First-principles data

Compound; Symmetry; System; Functional; Remark; Result; measured
tetragonal BaCs₅I₈; I4̄, No. 82; -; r2SCAN+rVV10; -; "magnetisation μ_0M 0.017 T; spin polarization at E_F -100 %"; -
monoclinic B₃Na₂O₈Sb; P2₁/c, No. 14; -; r2SCAN shifted to the HSE06 gap; -; "static index of refraction (electronic only) 1.63; optical dielectric constant 2.65; refractive index at a wavelength of 589 nm 1.64; birefringence Δn at long wavelengths 0.049; Δn at 589 nm 0.052; Abbe number 62"; -
KScMo2O8; P-3m1; -; DFT-r2SCAN; -; "distance between the nearest molybdenum and oxygen atoms 1.72 angstrom; distance between the nearest scandium and oxygen atoms 2.09 angstrom; distance between the nearest potassium and oxygen atoms 2.85 angstrom"; -
monoclinic CdGa₂Se₂Te₂; C2, No. 5; -; DFT-r2SCAN; -; mean separation ⟨d⟩ between gallium and its 4 closest neighbors 2.531 angstrom; -
rhombohedral BiS₂Tl; R3̄m, No. 166; -; the Bethe-Salpeter equation for an X-ray absorption spectrum (on r2SCAN's bands); -; σ_abs at the first S K-edge XAS peak (BSE) 0.33 Mb; -
orthorhombic La₅Sb₂Sn₂; Cmce, No. 64; -; r2SCAN+rVV10; -; total spin magnetization with SOC 0.83 μB per formula unit; -
rhombohedral C₂HfTi₂; R3̄m, No. 166; -; DFT-r2SCAN; -; bulk modulus K 162 GPa; -
orthorhombic Mg₃Pd₃Sn; Cmmm, No. 65; -; DFT-r2SCAN; -; "electric field gradient (EFG) V_zz at tin nuclei -7.57 ×10²¹ V/m²; EFG asymmetry parameter η at the Sn site 0.51"; -
orthorhombic CoCuNiS₄; Imma, No. 74; -; DFT-r2SCAN; -; average volume per atom 15.2 Å^3/atom; -
orthorhombic ordered AgSn₀.₅Si₀.₅Te₂; Ama2, No. 40; -; DFT-PBEsol; -; heat of formation 0.04 eV atom⁻¹; -
tetragonal Ga₂S₄Sr; I422, No. 97; -; DFT-HSE06; -; heat of formation -1.27 eV atom⁻¹; -
tetragonal SnTi₂Zn; I4/mmm, No. 139; -; DFT-r2SCAN; -; "titanium 3d density of states at the Fermi energy per eV per titanium atom 1.18; zinc 3d density of states at the Fermi energy per eV per zinc atom 0.018; tin 5s density of states at the Fermi energy per eV per tin atom 0.004; tin 5p density of states at the Fermi energy per eV per tin atom 0.16"; -
tetragonal GaRu₅Sc₂Si₂; P4/mbm, No. 127; -; DFT-r2SCAN; -; "3d orbital population per Sc atom (occupied states) 1.7; E_F-referenced center of mass of the occupied Sc 3d partial DOS -2.09 eV; 4d orbital population per Ru atom (occupied states) 7.5; E_F-referenced center of mass of the occupied Ru 4d partial DOS -2.28 eV; 4s orbital population per Ga atom (occupied states) 1.1; E_F-referenced center of mass of the occupied Ga 4s partial DOS -6.92 eV"; -
orthorhombic Al₂Ca₅Sb₆; Pbam, No. 55; -; HSE06 with spin–orbit coupling; -; "undoped electrical conductivity over relaxation time at room temperature 8e-05 ×10¹⁸ per Ω m s; undoped electrical conductivity over relaxation time at 600 K 0.043 ×10¹⁸ per Ω m s; undoped electrical conductivity over relaxation time at 900 K 0.40 ×10¹⁸ per Ω m s"; -
trigonal GaPO₄(0001)/rhombohedral KPrTe₂(0001) interface; -; -; r2SCAN+rVV10; -; "interfacial work of separation 1.25 J m-2; smallest cross-interface atomic separation 2.46 angstrom; interface dipole Δ 5.88 eV"; -
triclinic C₁₂H₁₄Cl₂N₂OSZn; P1̄, No. 2; -; r2SCAN+rVV10; -; average net Bader charge per Cl atom -0.72 e; -
orthorhombic B₄CrTm; Pbam, No. 55; -; DFT-r2SCAN; -; "average QTAIM atomic volume of Tm 12.4 Å³; average QTAIM atomic volume of Cr 9.3 Å³; average QTAIM atomic volume of B 8.9 Å³"; -
Ca2Si; Fm-3m; -; DFT-r2SCAN; -; static ε_r 16.1; -
trigonal As₅Cs₃O₉; P31m, No. 157; Ge substitutional on As; r2SCAN, against HSE06's band edges; -; "donor ionisation energy (E_C − E_D) 2.08 eV; ionization energy of the deepest defect level, measured from the nearer band edge 2.08 eV; dopant acceptor ionisation energy from the valence-band edge 2.37 eV"; -
rhombohedral ordered Cd₀.₂₅Zn₀.₇₅Se₀.₅Te₀.₅; R3m, No. 160; uniaxial strain ∥ [112̄0]: +2.25%; Stillinger-Weber (force field); without LO-TO splitting; highest-frequency Γ mode without LO–TO splitting 307 cm⁻¹; -
baddeleyite-type HfO₂; -; Ba substitutional on Hf neighboring a Ti substitutional on Hf; DFT-HSE06; the host may rearrange around Ba_Hf–Ti_Hf(0); μ_spin(q = 0) 0 μ_B; -
hexagonal Ag₃AlBaSi (112̄1); P6̄m2, No. 187; -; DFT-PBEsol; -; E_surf 0.65 J m-2; -
rhombohedral AuIn₃S₈Sn₂; R3m, No. 160; -; DFT-r2SCAN; -; heat of formation -0.52 eV atom⁻¹; -
orthorhombic AlLa; Pbcm, No. 57; -; DFT-r2SCAN; -; "σ_abs/V for a small spherical nanoparticle in water at λ = 400–700 nm 14 μm²/μm³; σ_abs/V for a small spherical nanoparticle in water at λ = 700–1350 nm 4.0 μm²/μm³"; -
Cs2TcI6; Fm-3m; -; r2SCAN+rVV10; -; mean Tc spin moment together with the spin it induces in its surroundings 3 μ_B; -
rhombohedral Cr₃O₂₄S₆Zn; R3, No. 146; -; r2SCAN+U; -; "bulk-to-shear modulus ratio 1.55; longitudinal speed of sound 5.94 km s⁻¹; transverse elastic wave velocity v_t 3.50 km s⁻¹; average sound velocity 3.87 km s⁻¹; Debye temperature 497 K; minimum lattice thermal conductivity 1.3 W/(m K)"; -
triclinic MoO₃Sr; P1̄, No. 2; -; DFT-HSE06; -; largest sphere-integrated Mo moment magnitude 0.97 μ_B; -
tetragonal FePd₆Pt₂; P4₂/mnm, No. 136; -; r2SCAN with spin–orbit coupling; -; spin-only magnetisation 0.55 T; -
monoclinic Au₂BaBiSb; P2₁/m, No. 11; -; r2SCAN+rVV10; -; bulk modulus K 68 GPa; -
tetragonal Ga₂InMg; P4/mmm, No. 123; -; DFT-r2SCAN; -; "shear modulus G 14 GPa; E 38 GPa"; -
monoclinic CuGdS₂; P2₁/c, No. 14; 300 K; DFT-r2SCAN; -; "median free path ℓ of the phonons that carry heat 38 nm; median group velocity of heat-carrying phonons 2.5 km s⁻¹; median τ of heat-carrying phonons 15 ps"; -
orthorhombic O₄TiZn₂; Imma, No. 74; -; DFT-HSE06; -; "calculated minimum direct energy gap 3.40 eV; calculated band gap with SOC 3.16 eV"; O4TiZn2 (cubic inverse spinel, Fd-3m): optical gap 3.56 eV (direct Tauc plot, phase assigned within multiphase powder, diffuse reflectance Tauc plot), optical gap 3.44 eV (direct Tauc plot, phase assigned within multiphase powder, diffuse reflectance Tauc plot)